Simulation summary

formula & space group & system & method & remark & result \\
\hline
ZrIrBi & F-43m & negative charge carriers (e⁻) & r²SCAN+SOC & The undoped crystal's own electrons and holes change the coefficient by 10 μV/K or more up to 10¹⁸ per cm³ at 600 K and up to 10¹⁹ at 900 K, and the second set's often at heavier doping and lower temperature too. Those values hang on the gap, and on giving electrons and holes the same relaxation time. HSE06 gives these bands a gap of 0.77 eV & Seebeck coefficient at 300 K and a carrier concentration of 1e+18 cm⁻³ -197 μV K⁻¹; Seebeck coefficient at 300 K and a carrier concentration of 1e+19 cm⁻³ -71 μV K⁻¹; Seebeck coefficient at 300 K and a carrier concentration of 1e+20 cm⁻³ -28 μV K⁻¹ \\
SrZnSi & P63/mmc & - & DFT-r2SCAN & - & cell volume per atom 23.9 Å^3/atom \\
MnNbVO6 & Cm & - & r²SCAN+U shifted to the HSE06 gap & - & calculated absorption threshold measured from the band-gap energy 0.11 eV; lowest photon energy with direct absorption coefficient α_dir ≥ 10 μm⁻¹ 3.17 eV; α_dir(589 nm) 0.00 per μm; maximum theoretical PV efficiency for a 0.5-micrometer-thick absorber (direct absorption only) 11.4 % \\
RbKPdBr3Cl & Pm & - & vdW-DF2 & - & maximum zone-centre phonon frequency ω_max of the modelled cell 253.8 cm-1; mixing energy relative to RbKPdBr4 and RbKPdCl4 in the Pmmm structure -0.448 meV/atom \\
CaCuGe & P-6m2 & - & DFT-r2SCAN & - & R at λ = 450 nm 53 %; R at λ = 550 nm 40 %; R at λ = 633 nm 55 %; R at λ = 650 nm 58 % \\
amorphous Sn52In24Mg24 oxide & - & - & r²SCAN with HSE06's shift & a learned potential made the glass & real part of the refractive index at 633 nm 2.018 \\
Ir4CoPtNi2 & P-4m2 & 2 + 2 superlattice & DFT-PBEsol & - & density of states within about 0.4 eV of the Fermi energy 1.250 states/eV per atom \\
B2 YTl & - & - & DFT-r2SCAN & - & ⟨q_Bader⟩(Y) 1.47 e; ⟨q_Bader⟩(Tl) -1.47 e \\
Zr3PdSb7 & Pnma & - & DFT-r2SCAN & - & formation enthalpy -0.61 eV/atom \\
Rh3PtB4 & C222 & - & PET-OMat-S (machine-learned potential) & - & cell volume per atom 13.2 Å^3/atom \\
K2Pu3Cl8 & C2/m & - & r²SCAN+rVV10 & - & b-axis hole effective mass 1.4 mₑ; effective hole mass along a direction tilted 7° from the c axis 9.7 mₑ; hole eff. mass (7° from bc-plane normal) 30 mₑ \\
Zr2Pt2InSb & I-42d & - & DFT-r2SCAN & - & static ε_r 20.5 \\
CaY4Te5 & I4/m & - & r²SCAN+rVV10 & - & ρλ product along the least favorable axis 19.1 ×10⁻¹⁶ Ω m² \\
LaNiAl4Ge2 & R-3m & - & WC & - & density of states within about 0.2 eV of the Fermi energy 0.236 states/eV per atom \\
Cd3Ag3Al2 & P-62m & - & DFT (LDA) & doubtful: it includes the strain energy of another functional's geometry & formation enthalpy 0.07 eV/atom \\
BiOS & I4/mmm & - & r²SCAN+rVV10 & - & effective hole mass parallel to the ab plane 0.38 mₑ; effective mass of holes in the c direction 1.2 mₑ \\
amorphous SiO2/largely crystalline HfO2 stack with an Ca–Nb oxide layer (50% Ca, 50% Nb) at a total cation areal density of 3.6×10¹⁴ cm⁻² & - & - & DFT-r2SCAN & a learned potential made the glass; this method failed its lab check & threshold voltage shift -0.224 V; thickness increase 1.373 Å; per-cation energy referenced to the corresponding crystalline oxide -0.488 eV \\
C24H28Co2 & P-1 & - & r²SCAN+rVV10 & - & hole mass 11° off [10−1] 8.8 mₑ \\
Y2TaIr4Ge3 & P-4m2 & - & DFT-r2SCAN & - & yttrium 4d density of states at the Fermi energy per eV per yttrium atom 0.65; tantalum 5d density of states at the Fermi energy per eV per tantalum atom 1.07; iridium 5d density of states at the Fermi energy per eV per iridium atom 0.36; germanium 4s density of states at the Fermi energy per eV per germanium atom 0.044; germanium 4p density of states at the Fermi energy per eV per germanium atom 0.31 \\
Ru2Ga3 & I4/mmm & - & DFT (LDA) & - & cell volume per atom 13.4 Å^3/atom \\
LiNbO3-type lithium metatantalate & - & interstitial arsenic (As_{i}) & DFT-HSE06 & - & (3+/5+) charge transition level above the VBM 2.69 eV; (3+/5+) charge transition level below the CBM 2.71 eV; (-/3+) charge transition level above the VBM 4.32 eV; (-/3+) charge transition level below the CBM 1.09 eV; (3-/-) charge transition level above the VBM 4.50 eV; (3-/-) charge transition level below the CBM 0.91 eV \\
VMo2Rh3 & Cmmm & - & DFT-r2SCAN & - & nearest-neighbour bond length d(Mo–Rh) 2.68 Å; nearest-neighbour bond length d(V–Rh) 2.68 Å; Mo–Mo nearest-neighbor distance 2.72 Å \\
Mg2RhAs & P63/mmc & - & DFT-r2SCAN & - & bulk modulus K 95 GPa \\
NaPb3 & Pm-3m & (111) surface, ending in NaPb3 over NaPb3 & DFT-r2SCAN & - & E_surf 0.31 J m⁻² \\